DFT results

| Crystal | System | Method | Remark | Shift of the electron barrier (doped less clean) [eV] |
|---|---|---|---|---|
| substitutional Sn on the Ga site at the Pd(001)/GaAs(001) interface | incorporated dose: 1.56x10^14 at/cm2 | DFT (r2SCAN) | a lone dopant may differ; an idealized interface; this method failed its lab check on Si and Ge | 0.01 |